crystal	symmetry	functional	result
Na2Mn(CO3)2	R-3, rhombohedral	r2SCAN+U	volume of the unit cell (hexagonal axes) 360.7 Å³; number of atoms in the cell 33; volume per atom 10.93 Å³
ScMn2Ga5	I4/mmm	r²SCAN	volume of the unit cell 248.6 Å³; number of atoms in the cell 16
GdCo3Si2	Imma	PBE+U	cell volume 330.5 Å³; number of formula units Z 4
CaZnAs	C2/m, monoclinic	HSE	cell volume V (12 atoms) 276.6 Å³
Sr2CuO2I2	P4/mnc, tetragonal	r2SCAN+U+rVV10	volume of the unit cell (Z = 10) 1702 Å³
CsLiNb2S6	R32	MACE-MPA-0 (machine-learned potential)	unit cell volume (hexagonal axes) 673.3 Å³; number of formula units Z 3
CuO	Pnma, orthorhombic	HSE06+D3(BJ)	conventional cell volume 77.38 Å³; number of atoms in the cell 8
VAsO4	Cmcm	HSE	unit-cell volume 278.9 Å³; number of atoms in the cell 24
Pb2HfZrO6	P4/mmm, tetragonal	r²SCAN	cell volume V 141.9 Å³; number of atoms in the cell 10
Sr2OIBr	Ima2	MACE-MPA-0 (machine-learned potential)	unit cell volume 621.8 Å³; number of formula units Z 4
PbSnTe2	P4/mmm, tetragonal	r²SCAN	cell volume V (Z = 1) 134.9 Å³
Hf2Ni5N	P-3, trigonal	r²SCAN	conventional cell volume 394.9 Å³; number of formula units Z 4; volume per atom 12.34 Å³
TiVAs	P4/nmm, tetragonal	MACE-MPA-0 (machine-learned potential)	volume of the conventional unit cell (6 atoms) 86.94 Å³
Ca2Cu3Zn	P63/mmc	MACE-MPA-0 (machine-learned potential)	conventional cell volume 219.9 Å³; number of formula units Z 2
CuPSe4	C2/c	r²SCAN	volume of the conventional unit cell 709.0 Å³; number of formula units Z 4; volume per atom 29.54 Å³
NaCl-type HfC	-	GGA-PBE	unit cell volume 99.85 Å³; number of atoms in the cell 8; volume per atom 12.48 Å³
Ba5In4Te4S7	Imm2, orthorhombic	r2SCANh	cell volume 1289 Å³; number of atoms in the cell 40
MgCN2	R-3m, rhombohedral	optB88-vdW	conventional cell volume (hexagonal axes, Z = 3) 133.5 Å³
RbMnH3	Pm-3m, cubic	r²SCAN	unit cell volume (Z = 1) 66.57 Å³; volume per atom 13.31 Å³
Zr5NiSn3	P63/mcm, hexagonal	r²SCAN	volume of the unit cell 378.5 Å³; number of atoms in the cell 18
Cu4(SeO3)(SeO4)3	Pm, monoclinic	r2SCAN+U+rVV10	volume of the conventional unit cell 286.6 Å³; number of formula units Z 1; volume per atom 12.46 Å³
Fe5CoB2	C2/m	r²SCAN	conventional cell volume (Z = 4) 319.4 Å³
Na2AgAsS4	I-4	r²SCAN	cell volume V 369.2 Å³; number of atoms in the cell 16
Rb3LiPb4	Cmcm, orthorhombic	GGA-PBE	unit cell volume (32 atoms) 1311 Å³; volume per atom 40.98 Å³
Co5Pd2	C2/m, monoclinic	MACE-MPA-0 (machine-learned potential)	unit cell volume (Z = 2) 173.6 Å³
MgCdSSe	Pm, monoclinic	GGA-PBEsol	cell volume 202.2 Å³; number of formula units Z 2; volume per atom 25.27 Å³
matlockite (PbFCl)	-	GGA-PBEsol	unit-cell volume 118.5 Å³; number of formula units Z 2
AgScTe2	P3m1, trigonal	HSE	unit cell volume (4 atoms) 117.4 Å³
Rb4LiCuAl2P4	Pmm2, orthorhombic	r2SCAN+rVV10	volume of the unit cell (Z = 1) 311.3 Å³
LuYN2	P4/mmm, tetragonal	GGA-PBEsol	cell volume V (Z = 1) 54.57 Å³
Ti4V	I4/m, tetragonal	r²SCAN	cell volume V 164.5 Å³; number of atoms in the cell 10
Mn2RhTe6	P-31m, trigonal	r²SCAN	volume of the conventional unit cell 239.8 Å³; number of formula units Z 1; volume per atom 26.65 Å³